Task: estimate the r2SCAN+rVV10 result for Cs3Np3SnSe8 in R-3m.
Answer: absolute value of the spin moment μ_S at the Np site (SOC included) 3.35 μ_B and net spin moment with SOC 10.27 μB per formula unit

Q: What does DFT-r2SCAN give for monoclinic Nb2WMo6 in No. 12?
A: The Mo–Mo nearest-neighbor distance is 2.74 angstrom, the closest Nb–Mo contact distance is 2.75 angstrom and the closest W–Mo contact distance is 2.75 angstrom.

Task: estimate the DFT-r2SCAN result for spinel manganese thiochromite in No. 227.
Answer: first moment of the normalized manganese partial phonon density of states 174 cm⁻¹, first moment of the normalized chromium partial phonon density of states 236 cm⁻¹ and first moment of the normalized sulfur partial phonon density of states 268 cm⁻¹

Task: estimate the r2SCAN+U result for triclinic NiTiO3 (nickel(II) titanate) in No. 1.
Answer: stiffness coefficient c44 87.4 GPa, stiffness coefficient c55 85.1 GPa, stiffness coefficient c66 92.5 GPa, stiffness coefficient c14 14.4 GPa, stiffness coefficient c15 -2.9 GPa and stiffness coefficient c16 6.3 GPa

Task: estimate the DFT-r2SCAN result for monoclinic Ga2Se2S in No. 9.
Answer: formation energy from the elements -0.74 eV/atom

Task: estimate the r2SCAN with spin–orbit coupling result for BiI3 in P-31m (remark: The undoped crystal's own electrons and holes change the coefficient by 10 μV/K or more up to 10¹⁸ per cm³ at 900 K, and the second set's often at heavier doping and lower temperature too. Those values hang on the gap, and on giving electrons and holes the same relaxation time. r2SCAN usually makes a gap too narrow. HSE06 gives these bands a gap of 1.53 eV).
Answer: thermopower S (undoped, a direction, 900 K) -553 uV/K and S_c (undoped, 900 K) -348 uV/K

Q: What does DFT-r2SCAN give for tetragonal SrCaOTe in No. 129?
A: The Bader volume averaged over Sr sites is 19.4 Å3, the Bader volume averaged over Ca sites is 13.3 Å3, the Bader volume averaged over O sites is 17.1 Å3 and the Bader volume averaged over Te sites is 50.3 Å3.

Task: estimate the DFT-r2SCAN result for tetragonal Co3GaAl2 in No. 123.
Answer: small-sphere absorption in water over the 400–700 nm range 18 μm²/μm³ and small-sphere absorption in water over the 700–1350 nm range 5.9 μm²/μm³

Task: estimate the r2SCAN with HSE06 band edges result for ErSi on 3C-SiC(110) (remark: this method failed its lab check; 4f levels left out).
Answer: Schottky barrier Φ_n 0.51 eV and Schottky barrier Φ_p 1.71 eV

Q: What does r2SCAN+U give for Ba2CoGe2O7 in P-421m (at 600 K)?
A: The grain-interior phonon thermal conductivity parallel to a at 100 nm grain size is 1.2 W m⁻¹ K⁻¹, the intragranular κ_lat along the b axis (grain size 100 nm) is 1.2 W m⁻¹ K⁻¹ and the lattice thermal conductivity κ_L of an individual 100 nm crystallite along the c axis is 0.93 W m⁻¹ K⁻¹.

Q: What does r2SCAN+U give for Al9CrO12(BO3)2 in P1?
A: The m_e* is 20.00 m_0.

Task: estimate the r2SCAN+rVV10 result for tetragonal La5ZnTe4 in No. 87.
Answer: Bader volume averaged over La sites 25.3 Å3, Bader volume averaged over Zn sites 36.8 Å3 and Bader volume averaged over Te sites 42.1 Å3

Task: estimate the r2SCAN+rVV10 result for orthorhombic Hf4S5 in No. 31.
Answer: volumetric mass density 8.65 g/cc, E_compound − E_competing phases 45 meV atom⁻¹, cohesive energy E_c 6.40 eV/atom and DOS(E_F) 0.24 per eV per atom

Q: What does r2SCAN+rVV10 give for rhombohedral KYTe2 in No. 166 (absolute temperature 300 K)?
A: The lattice thermal conductivity along the a axis is 4.2 W m⁻¹ K⁻¹, the lattice thermal conductivity along the b axis is 4.2 W m⁻¹ K⁻¹ and the lattice thermal conductivity κ_l in the c direction is 2.4 W m⁻¹ K⁻¹.

Q: What does DFT-r2SCAN give for orthorhombic Ca3Ag4Ge4 in No. 71?
A: The V/N is 20.9 Å3/atom.

Task: estimate the r2SCAN with HSE06 band edges result for AlGaAs2(110) contacted by CaPb3 (remark: this method failed its lab check).
Answer: Schottky barrier Φ_n 1.12 eV

Q: What does r2SCAN with spin–orbit coupling give for hexagonal AgBiSeS in No. 186?
A: The spin splitting ΔE_VB is 59 meV, the energy separation of the spin-split conduction bands is 12 meV and the CB spin-splitting coefficient α is 0.49 eV Å.

Task: estimate the DFT-r2SCAN result for BaHf(BO3)2 in R-3c.
Answer: gravimetric heat capacity (T = 300 K) 0.380 kJ/(kg K)

Q: What does PBEsol+DMFT give for tetragonal Pd3MnS4 in No. 84?
A: The largest paramagnetic-state d-shell local moment at long times is 4.336 μ_B and the largest instantaneous d-shell moment m_inst is 4.404 μ_B.

Task: estimate the DFT-r2SCAN result for monoclinic La2MoO6 in No. 14 (absolute temperature 300 K).
Answer: cutoff frequency for 50% of the phonon heat transport 37 cm⁻¹ and cutoff frequency for 90% of the phonon heat transport 185 cm⁻¹

Q: What does r2SCAN+rVV10 with HSE06 band edges give for the orthorhombic CuSbS2(001)/cubic InP(100) heterojunction?
A: The valence band offset (CuSbS2 relative to InP) is -0.585 eV and the conduction band offset (CuSbS2 relative to InP) is -0.328 eV.

Task: estimate the DFT-r2SCAN result for BaSrCaWO6 in P-1.
Answer: electronic band gap at the r2SCAN level without SOC 3.49 eV

Q: What does r2SCAN with HSE06's shift give for amorphous In74W15Sn11 oxide (remark: a learned potential made the glass)?
A: The calculated Tauc optical gap is 2.985 eV and the n(633 nm) is 2.090.

Task: estimate the r2SCAN with HSE06 band edges result for a Zn-on-Ga antisite in stannite-type CuZn2GaS4.
Answer: acceptor ionization energy (0/−1) 0.13 eV and (0/−1) level's depth below the conduction band minimum 2.50 eV

Q: What does DFT-r2SCAN give for monoclinic Ge2ON2 in No. 9?
A: The DOS effective mass m_d* of the conduction band is 0.33 m_0, the effective density of states for electrons at T = 300 K is 4.7e+18 cm⁻³, the energy offset of the second conduction band from the first is 2.09 eV, the hole effective mass m_p* is 2.0 m_0, the hole density-of-states effective mass is 3.3 m_0 and the effective density of states in the valence band at 300 K is 1.5e+20 cm⁻³.

Q: What does DFT-r2SCAN give for Y2Ru2Al in Immm?
A: The formation energy from the elements is -0.51 eV/atom.

Q: What does DFT-r2SCAN give for tetragonal Ni8Pt in No. 139?
A: The volumetric mass density is 11.02 g/cc, the E_compound − E_competing phases is 8 meV atom⁻¹, the cohesive energy E_c is 4.78 eV/atom and the DOS(E_F) is 1.18 per eV per atom.

Task: estimate the r2SCAN+rVV10 result for orthorhombic Sr2AlSnSe5 in No. 36.
Answer: ρλ product along the least favorable axis 86.5 ×10⁻¹⁶ Ω m²

Q: What does r2SCAN+U give for monoclinic K2LiPuCl6 in No. 14?
A: The local magnetic moment on Pu is 4.71 μ_B.

Q: What does DFT-r2SCAN give for Ca2Pd6As3 in P-62m?
A: The stiffness coefficient c11 is 156 GPa, the stiffness coefficient c12 is 90.9 GPa, the stiffness coefficient c13 is 76.5 GPa, the stiffness coefficient c33 is 164 GPa and the stiffness coefficient c44 is 33.1 GPa.

Task: estimate the r2SCAN with spin–orbit coupling result for electrons in the conduction band of tetragonal Sr2RhTaO6 in No. 87.
Answer: maximum PF/τ at 300 K 16 ×10¹⁰ W/(m K² s), maximum PF/τ at 600 K 45 ×10¹⁰ W/(m K² s) and maximum PF/τ at 900 K 76 ×10¹⁰ W/(m K² s)

Q: What does DFT-r2SCAN give for tetragonal W2CrIr9 in No. 123?
A: The bulk modulus B_0 is 342 GPa.